Computed values

## FeCo2 (P4/mmm), neutral Co vacancy (next to 8 Fe), 24-atom cell
PBEsol+DMFT results
largest long-lived d-shell local moment in the paramagnetic state: 2.451 Bohr magnetons
largest equal-time local magnetic moment of any d shell: 2.715 Bohr magnetons

## monoclinic YBiS3 (P21/m, #11)
r2SCAN with spin–orbit coupling results
σ/τ (undoped, best-conducting axis, 900 K): 0.0010 ×10¹⁸ per Ω m s
second-highest principal conductivity over scattering time at 900 K without doping: 0.00080 ×10¹⁸ per Ω m s
σ3/τ (undoped, 900 K): 0.00026 ×10¹⁸ per Ω m s

## tetragonal SrPt2InSi (P4/nmm, #129)
r2SCAN results
first-neighbor distance r(Pt–Si): 2.36 Å
first-neighbor distance r(Pt–In): 2.81 Å
first-neighbor distance r(Sr–Pt): 3.28 Å

## AuGaTe3 (P-1), (010) surface, 19.2 Å film
PBEsol results
γ_surf: 0.24 J m-2

## PbZnUO5 (C2/c)
r2SCAN with spin–orbit coupling results
spin-splitting energy ΔE (VB): 0.00 meV
valence-band spin-splitting coefficient α: 0.00 eV Å
energy separation of the spin-split conduction bands: 0.00 meV
CB spin-splitting coefficient α: 0.00 eV Å

## tetragonal LaIr2Si2 (I4/mmm, #139)
r2SCAN results
avg. Bader vol. (La): 19.8 Å³
avg. Bader vol. (Ir): 21.4 Å³
avg. Bader vol. (Si): 12.8 Å³

## Sn (110) deposited on Zr2Si (101)
r2SCAN+rVV10 results
work of separation per unit area: 2.72 J m-2
closest atomic contact across the interface: 2.68 Å
work function difference (Sn minus Zr2Si): 0.972 eV

## monoclinic Cs3Bi7Se12 (Cm, #8)
r2SCAN shifted to the HSE06 gap with spin–orbit coupling results
computed offset of the absorption onset above the band gap: 0.21 eV
lowest photon energy with direct absorption coefficient α_dir ≥ 10 μm⁻¹: 1.62 eV
589 nm absorption coefficient due to k-conserving transitions: 38 per μm
limiting efficiency of a 0.5-micrometre-thick solar cell based on the direct absorption spectrum: 15.7 %

## MgGa6Sn2 (C2/m)
r2SCAN results
absorption cross section per unit volume of a small sphere in water from 400 to 700 nm: 4.3 μm²/μm³
absorption cross section per unit volume of a small sphere in water from 700 to 1350 nm: 1.1 μm²/μm³

## monoclinic Hf3ZrSe5Te3 (Cm, #8)
LDA results
E_form: -1.14 eV per atom

## rhombohedral YMoO3 (R-3, #148)
r2SCAN+U results
magnetization M: 0.00 μ_B/atom

## Ir3Si (001) deposited on Cu (110), lattice match 4
r2SCAN+rVV10 results
work of separation per unit area: 4.20 J m-2
closest atomic contact across the interface: 2.43 Å
work function difference (Ir3Si minus Cu): 0.808 eV